{"formula": "orthorhombic NbMnNiPt", "sg": "Pmmm", "xc": "r²SCAN", "unit cell volume [Å³]": 55.84, "number of formula units Z": 1}
{"formula": "In5AlN6", "sg": "Cm", "xc": "PET-OMAD-S (machine-learned potential)", "volume of the conventional unit cell (24 atoms) [Å³]": 350.2, "volume per atom [Å³]": 14.59}
{"formula": "monoclinic In3GaPAs3", "sg": "Cm", "xc": "r²SCAN", "cell volume V [Å³]": 421.9, "number of formula units Z": 2, "volume per atom [Å³]": 26.37}
{"formula": "orthorhombic Hf6CuAg5", "sg": "Cmm2", "xc": "r2SCAN+rVV10", "volume of the conventional unit cell [Å³]": 447.7, "number of formula units Z": 2, "volume per atom [Å³]": 18.65}